First-principles data

According to DFT-PBEsol, ZrTiTa2Mo6 [Amm2] has a longitudinal sound speed in the polycrystalline material of 5.375 km/s, a shear sound speed (polycrystalline) of 2.635 km/s and an elastic Debye temperature θ_D of 347.8 K.
According to SevenNet-l3i5 (machine-learned potential), cubic Co5Ti [F-43m] has a longitudinal sound speed in the polycrystalline material of 6.134 km/s, a shear sound speed (polycrystalline) of 3.102 km/s and an elastic Debye temperature θ_D of 450.6 K.
At the DFT-PBEsol level, TaNbWRu3 [Pm] shows a longitudinal sound speed in the polycrystalline material of 5.464 km/s, a shear sound speed (polycrystalline) of 2.683 km/s and an elastic Debye temperature θ_D of 362.1 K.
According to DFT-PBEsol, Co2CuAl [P4/mmm] has a longitudinal sound speed in the polycrystalline material of 6.416 km/s, a shear sound speed (polycrystalline) of 3.468 km/s and an elastic Debye temperature θ_D of 518.0 K.
At the DFT-PBEsol level, Ga3AlSbAs3 [Amm2] shows a longitudinal sound speed in the polycrystalline material of 4.735 km/s, a shear sound speed (polycrystalline) of 2.704 km/s and an elastic Debye temperature θ_D of 309.1 K.
At the MACE-MPA-0 (machine-learned potential) level, ZnNi3S4 [P-43m] shows a longitudinal sound speed in the polycrystalline material of 3.606 km/s, a shear sound speed (polycrystalline) of 1.782 km/s and an elastic Debye temperature θ_D of 229.2 K.
According to DFT-HSE06, rhombohedral Au6NbTa2 [R-3m] has a longitudinal sound speed in the polycrystalline material of 4.118 km/s, a shear sound speed (polycrystalline) of 2.026 km/s and an elastic Debye temperature θ_D of 263.0 K.
At the DFT-PBEsol level, orthorhombic GaRuZr [Imma] shows a longitudinal sound speed in the polycrystalline material of 5.491 km/s, a shear sound speed (polycrystalline) of 2.748 km/s and an elastic Debye temperature θ_D of 363.2 K.
At the PET-OMat-S (machine-learned potential) level, cubic CuNiScMg [F-43m] shows a longitudinal sound speed in the polycrystalline material of 5.188 km/s, a shear sound speed (polycrystalline) of 2.625 km/s and an elastic Debye temperature θ_D of 350.8 K.
At the PET-OMat-S (machine-learned potential) level, orthorhombic B10N8AsP [C222] shows a longitudinal sound speed in the polycrystalline material of 12.33 km/s, a shear sound speed (polycrystalline) of 7.657 km/s and an elastic Debye temperature θ_D of 1312 K.
According to DFT-PBEsol, orthorhombic Mo3CrW2 [Amm2] has a longitudinal sound speed in the polycrystalline material of 5.949 km/s, a shear sound speed (polycrystalline) of 3.169 km/s and an elastic Debye temperature θ_D of 429.1 K.
According to DFT-PBEsol, tetragonal Ga4SiGeTe2 [I-4] has a longitudinal sound speed in the polycrystalline material of 4.330 km/s, a shear sound speed (polycrystalline) of 2.479 km/s and an elastic Debye temperature θ_D of 277.2 K.
According to DFT-PBEsol, Sr2Si3Ge [Pmm2] has a longitudinal sound speed in the polycrystalline material of 4.586 km/s, a shear sound speed (polycrystalline) of 2.541 km/s and an elastic Debye temperature θ_D of 295.8 K.